First-principles data

BaLaMnF₇ [P2₁/c, No. 14] by r²SCAN+U -> volume 15 Å³ per atom
ordered Cd₀.₂₅Zn₀.₇₅S₀.₂₅Se₀.₇₅ [P3m1, No. 156] by HSE06 -> formation energy -0.8 eV per atom
Sr3GeO [Pnma] by HSE06 + spin-orbit coupling -> undoped conductivity over relaxation time (600 K) 0.0037 ×10¹⁸ per Ω m s, undoped conductivity over relaxation time (900 K) 0.072 ×10¹⁸ per Ω m s
Cs₂K₂Au₂O [C2/m, No. 12] by r²SCAN -> electrons per atom (filled shells, Cs 5p) 5.9, band centre from the valence band top (filled shells, Cs 5p) -8.67 eV, electrons per atom (filled shells, K 3p) 6.0, band centre from the valence band top (filled shells, K 3p) -14.20 eV, electrons per atom (filled shells, Au 5d) 9.9, band centre from the valence band top (filled shells, Au 5d) -2.87 eV
Sr2InNbO6 [P21/c], (001) surface, ending in 2 O over InNb and, on the other side, ending in O over 2 Sr by r²SCAN -> mean surface energy 1.21 J/m², filled surface states above valence top 0.64 eV, mean tensile surface stress averaged over directions 1.4 N/m
AuSnBi [F-43m, No. 216] by vdW-DF3-opt2 (remark: doubtful) -> density of states within about 0.2 eV of the Fermi level 0.402 states/eV per atom
Ti6Ni7Ga16 [Fm-3m] by r²SCAN -> states at the Fermi level 0.30 per eV per atom
CaMg₄In₅ [P4/mmm, No. 123] by r²SCAN -> calculated band gap 0.0 eV